Calculated properties

- Gd₃Pd₇P₄ (space group C2/m, #12): r2SCAN shear modulus 54.1 GPa, Young's modulus 144 GPa, Poisson ratio 0.33, density 9.43 g/cm³, hydrostatic bulk modulus 139 GPa, universal anisotropy index 0.18
- ZrNbV₄ (space group F4̄3m, #216), +1% axial strain in the [111] direction: r2SCAN lowest optical phonon at the zone centre (negative if imaginary) 154.0 cm⁻¹
- P41212 MgAs4(101) on I41/amd TaBO4(110): r2SCAN+rVV10 work of separation 0.60 J/m², shortest distance across 1.91 Å, interface dipole -0.56 eV
- TiTe₃ (space group P2₁/m, #11): vdW-DF-cx density 6.83 g/cm³, energy above competing phases 17 meV/atom, states at Fermi level 0.39 per eV per atom
- SrNi₃(CO₃)₄ (space group R32, #155): r2SCAN+U and HSE06 electronic permittivity 3.08, refractive index 1.76, birefringence 0.202, reflectance below the gap 0.075, electronic polarisability 20.1 Å³ per formula unit, highest polar longitudinal frequency 1619 cm-1
- SrLa2HfO6 (space group R3), holes: HSE06 with spin–orbit coupling Seebeck coefficient at 600 K (doping 1e+18 per cm³) 810 μV/K, Seebeck coefficient at 600 K (doping 1e+19 per cm³) 612 μV/K, Seebeck coefficient at 600 K (doping 1e+20 per cm³) 414 μV/K, Seebeck coefficient at 600 K (doping 1e+21 per cm³) 218 μV/K
- LaSbF₈ (space group P2₁/m, #11), positive charge carriers (holes): r2SCAN with spin–orbit coupling (remark: The holes are so heavy that they may hop rather than move in bands, which the calculation assumes) highest power factor over relaxation time (300 K) 4.2 ×10¹⁰ W/(m K² s), highest power factor over relaxation time (600 K) 3.4 ×10¹⁰ W/(m K² s), highest power factor over relaxation time (900 K) 3.3 ×10¹⁰ W/(m K² s)
- tetragonal Rh₂MnSb: r2SCAN colour CIELAB (L*) 75, colour CIELAB (a*) 1, colour CIELAB (b*) 2
- 2H-WSe₂, sheared by +2.4% between the [112̄0] and [11̄00] axes: GFN1-xTB (tight binding) lowest optical phonon at the zone centre (negative if imaginary) 22.51 cm⁻¹
- TiNb₅ (space group C2/m, #12): r2SCAN resistivity times mean free path along worst axis 7.66 ×10⁻¹⁶ Ω m²
- Ag₁₂Zn₃Ga (space group P4/mmm, #123), neutral silver-on-zinc antisite (site 1 of 2), supercell of 32 atoms: r2SCAN density of states within about 0.4 eV of the Fermi level 0.260 states/eV per atom
- Sc₄ZnSnO (space group Cmcm, #63): r2SCAN reflectance (450 nm) 42 %, reflectance (550 nm) 47 %, reflectance (633 nm) 49 %, reflectance (650 nm) 49 %
- CaMg₁₄FeO₁₆ (space group Pmmm, #47): r2SCAN+U field gradient Vzz (Ca) -3.84 ×10²¹ V/m², field gradient's asymmetry (Ca) 0.03, quadrupole coupling size (Ca) 3.79 MHz, highest NQR line (Ca) 0.811 MHz, field gradient Vzz (Fe) 13.7 ×10²¹ V/m², field gradient's asymmetry (Fe) 0.24
- Fe₆Zn₂CN (space group C2/m, #12): r2SCAN largest spin moment within a sphere 2.42 μB, best other order less best altermagnet -109 meV per magnetic atom
- C₄H₁₂CaO₁₀ (space group P1̄, #2), chlorine replacing oxygen, 2i site at (0.3, 0.14, 0.4): HSE06 transition level above valence band (+1/-1) 3.39 eV, transition level below conduction band (+1/-1) 2.75 eV
- F-43m BP(110) on C2/c Y2SiO5(20-1): r2SCAN+rVV10 work of separation 1.29 J/m², shortest distance across 1.49 Å, interface dipole 1.77 eV